monoclinic Th2Zr3Si4 (space group P2_1/c) by r2SCAN → volume of the unit cell (Z = 2) 380.3 Å³, volume per atom 21.13 Å³
HfPtO4 (space group I41md) by WC → volume of the unit cell 280.9 Å³, number of atoms in the cell 24, volume per atom 11.70 Å³
RbNaBeF4 (space group P63) by SevenNet-0 (machine-learned potential) → volume of the unit cell 239.8 Å³, number of atoms in the cell 14, volume per atom 17.13 Å³
monoclinic Ba2P2O7 (dibarium diphosphate) (space group C2/m) by MACE-MPA-0 (machine-learned potential) → volume of the unit cell 380.8 Å³, number of atoms in the cell 22
orthorhombic Hf2AsPS2 (space group Imm2) by r2SCAN → volume of the unit cell 219.2 Å³, number of formula units Z 2
orthorhombic GeSe2 (germanium diselenide) (space group Fdd2) by PBE → volume of the unit cell (72 atoms) 2432 Å³
orthorhombic VWO5 (space group Amm2) by PBEsol → volume of the unit cell (14 atoms) 173.1 Å³
InGaN2 (space group Pmc21) by PET-OMat-S+D3(BJ) (machine-learned potential) → volume of the unit cell 108.0 Å³, number of atoms in the cell 8
Li2VNbO6 (space group R-3) by PBE → volume of the unit cell (hexagonal axes) 302.9 Å³, number of atoms in the cell 30
orthorhombic Zr6GeN2Te (space group Pmmn) by r2SCAN → volume of the unit cell 351.2 Å³, number of formula units Z 2
monoclinic Ag2SiS3 (space group Cc) by PET-OMat-S (machine-learned potential) → volume of the unit cell (24 atoms) 521.1 Å³, volume per atom 21.71 Å³
orthorhombic TmNi3As2 (space group Pmmn) by r2SCAN+rVV10 → volume of the unit cell (36 atoms) 513.4 Å³
triclinic CaSm4CdNi2O12 (space group P-1) by r2SCAN → volume of the unit cell 243.2 Å³, number of atoms in the cell 20
orthorhombic CsCu2CrSe4 (space group Ama2) by r2SCAN → volume of the unit cell (32 atoms) 859.2 Å³, volume per atom 26.85 Å³
COSe (space group R3m) by optPBE-vdW → volume of the unit cell (hexagonal axes, 9 atoms) 217.3 Å³
tetragonal Ag2CdSnTe4 (space group I-42m) by HSE06+D3 → volume of the unit cell 514.6 Å³, number of atoms in the cell 16
SrGaP2O8 (space group C2/m) by MACE-MPA-0 (machine-learned potential) → volume of the unit cell (Z = 2) 320.4 Å³, volume per atom 13.35 Å³
rhombohedral TiSi3C4 (space group R3m) by GFN1-xTB (tight binding) → volume of the unit cell (hexagonal axes) 270.8 Å³, number of atoms in the cell 24, volume per atom 11.28 Å³
orthorhombic Sn2SeS (space group Pmn2_1) by HSE06+D3 → volume of the unit cell 192.6 Å³, number of formula units Z 2
orthorhombic Hf3TiN2 (space group Amm2) by r2SCAN → volume of the unit cell 175.2 Å³, number of formula units Z 2
orthorhombic BaMg5Au3 (space group Cmcm) by r2SCAN → volume of the unit cell 852.5 Å³, number of formula units Z 4
tetragonal MgZr4In5 (space group P4/mmm) by r2SCAN → volume of the unit cell (10 atoms) 220.3 Å³, volume per atom 22.03 Å³
Ti2VC3 (space group Immm) by PET-OMat-S (machine-learned potential) → volume of the unit cell 117.1 Å³, number of atoms in the cell 12
Tl2CN2 (space group C2/m) by r2SCAN → volume of the unit cell 226.7 Å³, number of atoms in the cell 10